Y$_{2}$C$_{3}$(110) [I$\bar{4}$3d] on top of PbBi$_{2}$S$_{4}$(001) [Pnma] was studied in r2SCAN+rVV10, where its shortest distance across equals 2.64 Å.